With MACE-MPA-0 (machine-learned potential), we obtain for Ta₂Co₇ (C2/m, No. 12) a conventional cell volume of 219.5 Å³ and a number of formula units Z of 2.